First-principles data

CuBiTiS4 [No. 74], in the unit cell of CuBiHfS4; PET-OMat-S (machine-learned potential); wavenumber of the lowest-lying optical phonon at the Brillouin zone centre (negative if imaginary): -110.6 1/cm
Ru2Pt3 [R-3m], +1.6% biaxial strain in the (0001) plane; r2SCAN; wavenumber of the lowest-lying optical phonon at the Brillouin zone centre (negative if imaginary): 52.72 1/cm
CaZr2TeO8 [No. 65], (001) in-plane biaxial strain of -1.5%; HSE06; wavenumber of the lowest-lying optical phonon at the Brillouin zone centre (negative if imaginary): 90.82 1/cm
Ir2Ni [No. 164], uniaxial strain ε = -2% along [11-20]; MACE-MPA-0 (machine-learned potential); wavenumber of the lowest-lying optical phonon at the Brillouin zone centre (negative if imaginary): 88.69 1/cm
BaSrB2O5 [No. 1]; r2SCAN; wavenumber of the lowest-lying optical phonon at the Brillouin zone centre (negative if imaginary): 87.78 1/cm; orientationally averaged electronic relative permittivity ε_r,∞: 2.801; static refractive index n(0) averaged over directions: 1.674
monoclinic NO2 [P21/c], at 2 GPa; PBEsol+D3; wavenumber of the lowest-lying optical phonon at the Brillouin zone centre (negative if imaginary): 61.63 1/cm
GeSi2 [No. 164], (0001) in-plane biaxial strain of +3%; r2SCAN; wavenumber of the lowest-lying optical phonon at the Brillouin zone centre (negative if imaginary): 81.04 1/cm; Tr(κ_L)/3 at room temperature: 64.76 W/mK; lattice thermal conductivity κ_⊥ (normal to c) at room temperature: 71.56 W/mK; lattice thermal conductivity (κ_xx + κ_yy + κ_zz)/3 at room temperature with one isotope per element: 75.11 W/mK
MgGe4O9 [No. 5]; rigid-ion Morse (force field); wavenumber of the lowest-lying optical phonon at the Brillouin zone centre (negative if imaginary): -106.5 1/cm
La2SeF2Cl2 [No. 166], uniaxial strain ε = -1.2% along [1-100]; PET-MAD-S 1.6+D3(BJ) (machine-learned potential); wavenumber of the lowest-lying optical phonon at the Brillouin zone centre (negative if imaginary): 53.04 1/cm
Sc3CoIn2 [No. 123], (110) in-plane biaxial strain of -2.4%; PET-OMat-S (machine-learned potential); wavenumber of the lowest-lying optical phonon at the Brillouin zone centre (negative if imaginary): 71.83 1/cm
Bi2O2S [No. 164]; PBEsol; wavenumber of the lowest-lying optical phonon at the Brillouin zone centre (negative if imaginary): 70.22 1/cm
Pb2O3 [No. 14], uniaxial strain ε = +1% along [100]; r2SCAN; wavenumber of the lowest-lying optical phonon at the Brillouin zone centre (negative if imaginary): 39.96 1/cm; orientationally averaged electronic relative permittivity ε_r,∞: 6.515; static refractive index n(0) averaged over directions: 2.553
GaPbO3 [No. 162]; r2SCAN; wavenumber of the lowest-lying optical phonon at the Brillouin zone centre (negative if imaginary): 53.93 1/cm
BaAuPb3 [I4mm]; HSE06; wavenumber of the lowest-lying optical phonon at the Brillouin zone centre (negative if imaginary): 30.12 1/cm
Al2PAs [P-4m2]; r2SCAN; wavenumber of the lowest-lying optical phonon at the Brillouin zone centre (negative if imaginary): 131.0 1/cm; Tr(κ_L)/3 at room temperature: 65.17 W/mK; lattice thermal conductivity κ_⊥ (normal to c) at room temperature: 70.02 W/mK; κ_L along the c axis at room temperature: 55.48 W/mK; lattice thermal conductivity (κ_xx + κ_yy + κ_zz)/3 at room temperature with one isotope per element: 65.17 W/mK
CdBePH [No. 156]; HSE06; wavenumber of the lowest-lying optical phonon at the Brillouin zone centre (negative if imaginary): 62.33 1/cm